First-principles data

r²SCAN+rVV10 run on C₁₆H₁₆N₂O₄S (P2₁) finished: m_h* (∥ a) = 2.9 mₑ, m*_h,b = 4.5 mₑ
r²SCAN+rVV10 run on C₁₁H₁₄OS (P1̄) finished: m_h* (∥ a) = 1.5 mₑ, effective mass of holes at 2° to the ac-plane normal = 5.4 mₑ
r²SCAN+U run on Sr₂FeGaO₅ (Cmc2₁) finished: m_h* (∥ a) = 2.3 mₑ, c-axis hole effective mass = 7.3 mₑ, m*_h,b = 21 mₑ
DFT-r2SCAN run on LiLu(CO₃)₂ (R3̄) finished: m* of holes parallel to the (001) plane = 1.8 mₑ, c-axis hole effective mass = 14 mₑ
r²SCAN+rVV10 run on BaCuPS₄ (I4̄) finished: m* of holes parallel to the (001) plane = 6.3 mₑ, c-axis hole effective mass = 4.3 mₑ
DFT-r2SCAN run on SrCa₂WN₄ (Pbca) finished: m*_h,b = 5.4 mₑ, c-axis hole effective mass = 6.6 mₑ, m_h* (∥ a) = 7.4 mₑ
r²SCAN+rVV10 run on Bi2Te2S (P21/m) finished: m*_h,b = 0.50 mₑ, valence-band hole effective mass at an angle of 12° to the reciprocal axis c* = 1.3 mₑ, m_h* (12° from a) = 1.6 mₑ
DFT-r2SCAN run on CuPdGaO4 (Imma) finished: c-axis hole effective mass = 2.7 mₑ, m_h* (∥ a) = 3.0 mₑ, m*_h,b = 5.7 mₑ
r²SCAN+rVV10 run on PaSbSe₄ (C2/m) finished: valence-band hole effective mass at an angle of 14° to c = 0.31 mₑ, m*_h,b = 0.65 mₑ, hole eff. mass (14° from bc-plane normal) = 1.6 mₑ
DFT-r2SCAN run on KCrSnS4 (Pm) finished: m*_h,b = 0.46 mₑ, m_h* (∥ a) = 6.1 mₑ
r²SCAN+U+rVV10 run on V2Te2O7F2 (P-1) finished: valence-band hole effective mass at an angle of 21° to c = 5.6 mₑ, hole eff. mass (21° from bc-plane normal) = 18 mₑ, effective mass of holes at 4° to the ac-plane normal = 38 mₑ
r²SCAN+rVV10 run on K₄CdAs₂ (R3̄m) finished: m* of holes parallel to the (001) plane = 2.5 mₑ, c-axis hole effective mass = 8.6 mₑ
r²SCAN+U run on CsFe(CO₃)₂ (R3̄) finished: m* of holes parallel to the (001) plane = 3.6 mₑ
r²SCAN+rVV10 run on InPS4 (C2/m) finished: hole eff. mass (17° from bc-plane normal) = 0.68 mₑ, m*_h,b = 1.1 mₑ, valence-band hole effective mass at an angle of 17° to c = 3.3 mₑ
DFT-r2SCAN run on Cd₂VO₃(PO₄) (Cm) finished: effective mass of holes in a direction inclined at 26° to [101] = 1.2 mₑ, m*_h,b = 3.0 mₑ, effective mass of holes in a direction inclined at 4° to [101̄] = 7.8 mₑ
r²SCAN+U run on V(BF₄)F (C2/c) finished: c-axis hole effective mass = 27 mₑ